DFT results

Within r²SCAN+U shifted to the HSE06 gap, NaMn(SO4)2 (P-1) is found to have a RI at 589 nm (39° from the c axis) of 1.65, a n(589 nm) at 30° from the a axis of 1.83 and a RI at 589 nm (51° from the c axis) of 1.87.

Within r2SCAN meta-GGA, Ac2HgOsO8 (C2/m) is found to have a principal component of the electric field gradient at the actinium site of -28.0 ×10²¹ V/m² and an asymmetry parameter of the electric field gradient at Ac of 0.97.

Within r2SCAN meta-GGA, Mn2InC (P63/mmc) is found to have an ε1 at 633 nm of 6.2 and an absorptive part ε2 of the complex permittivity for 633 nm light of 23.

Ag4Hg3Sn2Se9 (P1) was studied in r²SCAN with spin–orbit coupling (remark: The undoped crystal's own electrons and holes change the coefficient by 10 μV/K or more up to 10¹⁸ per cm³ at 600 K and up to 10¹⁹ at 900 K, and the second set's often at heavier doping and lower temperature too. Those values, of which some even have their sign reversed, hang on the gap, and on giving electrons and holes the same relaxation time. r2SCAN usually makes a gap too narrow. HSE06 gives these bands a gap of 0.95 eV), where its 300 K thermoelectric power (TEP) without doping equals -622 uV/K, its 600 K thermoelectric power (TEP) without doping equals -362 uV/K and its 900 K thermoelectric power (TEP) without doping equals -260 uV/K.

Within r²SCAN with HSE06 band edges, F at the O position (F_O) in Lu2O2(O2) (C2/m) (4i site, fractional coordinates 0.15, 0, 0.85, in equilibrium with the competing phases the host would decompose into) is found to have an E_form (EF at midgap) of 0.24 eV.

Within PET-OMat-S (machine-learned potential), a neutral Ge-on-N antisite (Ge_N) in Sc2GeN (R-3m) (supercell size: 28 atoms, reference: pure elements) is found to have an energy of formation of 4.9 eV.

The F interstitial (F_i) in non-crystalline Sc2O3 was studied in HSE06 hybrid DFT (remark: this method missed its lab check; a learned potential made the glass), where its std. dev. over sites, vertical level vs. VBM, 0 → -1 equals 0.25 eV.

Within r2SCAN meta-GGA, Ti3Pt7Cu4 (Cmmm) is found to have a modulus of elasticity in shear of 99 GPa and a Young's modulus (Y) of 258 GPa.

Within r²SCAN+U, BaSr2Fe2O6 (I4/mmm) (T/K = 300) is found to have a phonon frequency below which 50% of the heat is carried of 70 cm-1 and a phonon frequency below which 90% of the heat is carried of 313 cm-1.

Pmmn Cu3Al(001) on Fm-3m CoSi2(111) was studied in r²SCAN+rVV10, where its work of separation W_sep equals 2.68 J/m2, its shortest nearest-neighbor distance across the interface equals 2.20 Å and its contact potential across the interface equals -0.421 eV.

A (001)-oriented surface of Ba3Ag3Zn (Cmcm) was studied in r2SCAN meta-GGA, where its surface energy γ equals 0.4 J/m2.

C10H18BF3NO3PS (P-1) was studied in r²SCAN+rVV10, where its principal component of the electric field gradient at the nitrogen site equals 2.88 ×10²¹ V/m², its asymmetry parameter of the electric field gradient at N equals 0.11, its magnitude of the N quadrupole coupling constant equals 1.42 MHz, its highest nuclear quadrupole resonance frequency of nitrogen equals 1.11 MHz, its principal component of the electric field gradient at the sulfur site equals 3.25 ×10²¹ V/m² and its asymmetry parameter of the electric field gradient at S equals 0.29.

Within r²SCAN+rVV10, Na3Ce3PuS8 (R-3m) is found to have a magnetic moment of 0.5 μB per atom.

Within HSE06 hybrid DFT, the Y(3d5/2) photoemission peak of orthorhombic LaYO3 (Pnma) is found to have a core-electron binding energy (CEBE) measured from the VB top of 152.54 eV.

Within r²SCAN+rVV10 with HSE06 band edges, As on Sb's site in CuAu-ordered Ga2SbAs (P-4m2) (in the growth that favours it most) is found to have an E_form (EF at midgap) of -0.10 eV.

CdP2O6 (C2/c) was studied in r2SCAN meta-GGA, where its high-frequency dielectric constant ε∞ equals 2.59, its ionic permittivity equals 3.49, its refractive index equals 1.61, its birefringence δ equals 0.020, its reflectivity below the band gap equals 0.054 and its αe equals 10.1 Å³ per formula unit.

Ti6Ga2C (P4/mmm) was studied in PET-MAD-S 1.6 (machine-learned potential) (remark: without LO-TO splitting), where its ω_max(Γ) equals 716 cm-1.

SrRhZn2 (R-3m) was studied in r2SCAN meta-GGA, where its principal component of the electric field gradient at the zinc site equals 7.33 ×10²¹ V/m², its asymmetry parameter of the electric field gradient at Zn equals 0.00, its magnitude of the Zn quadrupole coupling constant equals 21.6 MHz and its highest nuclear quadrupole resonance frequency of zinc equals 6.48 MHz.

Sr2TiO4 (P21/c) (at 300 K) was studied in r2SCAN meta-GGA, where its phonon frequency below which 50% of the heat is carried equals 52 cm-1 and its phonon frequency below which 90% of the heat is carried equals 213 cm-1.

AgMg(110) on Ta-ended Ta2AlC(0001) (211 MAX structure) was studied in r²SCAN+rVV10, where its work of separation W_sep equals 3.40 J/m2, its work of adhesion Wad (at most 2γ_metal) equals 2.18 J/m2, its θc equals 0 degrees and its vertical distance across the interface equals 2.45 Å.

Ba2FeO3Br (P4/nmm) was studied in r²SCAN+U+rVV10 shifted to the HSE06 gap, where its ordinary-ray index of refraction at a wavelength of 589 nm equals 2.10 and its c-axis refractive index at 589 nm equals 2.07.

Cr(110) on PtCoO2(01−12) was studied in r²SCAN+rVV10, where its vertical distance across the interface equals 1.62 Å.

Within r2SCAN meta-GGA, LuCuIn (P-62m) is found to have a magnitude of the In quadrupole coupling constant of 127 MHz and a highest nuclear quadrupole resonance frequency of indium of 21.1 MHz.

A native F interstitial (F_i) in CsSbF6 (R-3) (at the chemical potential limit most favorable to the defect) was studied in r²SCAN with HSE06 band edges, where its E_form (EF at midgap) equals 1.82 eV.

K2B12F12 (C2/c) was studied in r2SCAN meta-GGA, where its linear pressure coefficient of Eg equals 0.2 meV/GPa, its calculated ∂Eg/∂(ln V) equals 0.00 eV, its calculated direct band gap deformation potential ∂Eg,dir/∂ln V equals -0.04 eV and its bulk modulus equals 15.4 GPa.

Within HSE06 hybrid DFT, La at the Ca position (La_Ca) in CaZn(CO3)2 (R-3) is found to have a (-/+) level relative to the valence band maximum of 5.26 eV and a (-/+) level's depth below the conduction band minimum of 0.92 eV.

AuSbTe (C2/c) (T/K = 600) was studied in r²SCAN+rVV10, where its κ_lat (a axis) equals 1.3 W/m·K, its lattice thermal conductivity along the b axis equals 0.62 W/m·K and its lattice thermal conductivity along the c axis equals 1.4 W/m·K.

Within HSE06 hybrid DFT, C8H14N4OS (P-1) is found to have a calculated minimum direct band gap of 4.04 eV and a calculated band-gap energy (incl. SOC) of 4.02 eV.

Within r2SCAN meta-GGA, YScB4 (Immm) is found to have an ε1 at 633 nm of 6.6 and an absorptive part ε2 of the complex permittivity for 633 nm light of 7.4.

Rb2CdBr3Cl (Immm) was studied in r²SCAN+rVV10, where its cell volume per atom equals 34 Å³/atom.

V2N (Pbcn) was studied in r2SCAN meta-GGA, where its ε″ (interband, 0.5 eV) equals 66, its ε″ (interband, 0.75 eV) equals 49, its ε″ (interband, 1 eV) equals 43, its ε″ (interband, 1.25 eV) equals 35, its ε″ (interband, 1.5 eV) equals 33 and its ε″ (interband, 2 eV) equals 28.

Hf3Te2 (I4/mmm) ((001) biaxial strain, ε = -0.75%) was studied in r²SCAN+D3(BJ), where its minimum optical phonon frequency ω_min at the Γ point (imaginary modes negative) equals 60.96 cm-1.